## HfSiO4 [I41/amd], vacancy of Hf next to a vacancy of O
PBE0 results
binding energy of the complex (V_Hf′′ + V_O^•• ⇌ (V_Hf-V_O)^×, energy released on pairing): 2.95 eV

## gallium(III) nitride, N interstitial neighboring N-site O (N_i–O_N)
DFT-HSE06 results
remark: the host may rearrange around O_N–N_i(+1)
binding energy of the complex (E_F at the VBM, energy released on pairing): -2.16 eV

## 4H-carborundum [P6_3mc], Si vacancy neighboring Si-site Al (VSi–AlSi)
DFT-HSE06 results
remark: Al_Si–v_Si(-1) can rearrange into a lower defect; Al_Si–v_Si can rearrange into a lower defect; v_Si can rearrange into a lower defect
binding energy of the complex (Al_Si′ + V_Si^× ⇌ (Al_Si-V_Si)′, energy released on pairing): -0.14 eV

## hafnium zirconate [Pc], Hf-site Y neighboring Hf-site Ga (YHf–GaHf), ordered arrangement of the alloy atoms
DFT-HSE06 results
binding energy of the complex (Ga_Hf^× + Y_Hf′ ⇌ (Ga_Hf-Y_Hf)′, energy released on pairing): 0.17 eV
binding energy of the complex (Ga_Hf′ + Y_Hf′ ⇌ (Ga_Hf-Y_Hf)′′, energy released on pairing): -0.06 eV

## baddeleyite-type hafnium dioxide, O interstitial neighboring Hf-site Si (O_i–Si_Hf)
DFT-r2SCAN results
remark: some electrons of Si_Hf–O_i(-4) may be the host's own; Si_Hf–O_i(-4) may not be converged; some electrons of Si_Hf(-2) may be the host's own
binding energy of the complex (Si_Hf′′ + O_i′′ ⇌ (Si_Hf-O_i)′′′′, energy released on pairing): -0.03 eV

## monoclinic zirconium oxide, O vacancy neighboring Zr-site Si (VO–SiZr)
DFT-HSE06 results
binding energy of the complex (Si_Zr^× + V_O^•• ⇌ (Si_Zr-V_O)^••, energy released on pairing): 1.11 eV
binding energy of the complex (Si_Zr^× + V_O^× ⇌ (Si_Zr-V_O)^×, energy released on pairing): 0.73 eV
binding energy of the complex (Si_Zr′ + V_O^× ⇌ (Si_Zr-V_O)′, energy released on pairing): 0.94 eV

## indium(III) phosphide, In-site Sn neighboring In-site Si (SnIn–SiIn)
DFT-HSE06 results
binding energy of the complex (Si_In^• + Sn_In^• ⇌ (Si_In-Sn_In)^••, energy released on pairing): -0.31 eV

## low quartz (silicon dioxide), Si-site Hf neighboring Si-site B (HfSi–BSi)
DFT-r2SCAN results
remark: the host may rearrange around B_Si–Hf_Si(+1)
binding energy of the complex (B_Si^• + Hf_Si^× ⇌ (B_Si-Hf_Si)^•, energy released on pairing): 0.36 eV